First-principles data

BaEr2NiO5 (Immm, No. 71) by r²SCAN+U → net moment without 4f moments 0.00 μB per formula unit
CoLa3Si2 (Pnma, No. 62) by DFT (r2SCAN) → nearest neighbours (Co–Si) 2.51 Å, nearest neighbours (La–Co) 2.89 Å, nearest neighbours (La–Si) 3.00 Å
MnNpI6 (P-31m) by r²SCAN+U+rVV10 → sizes of spin moments (with spin-orbit coupling, Mn) 4.60 μB, sizes of spin moments (with spin-orbit coupling, Np) 3.02 μB
CClN (I4mm, No. 107), at 1.5 GPa by HSE06+D3 → computed band gap 6.63 eV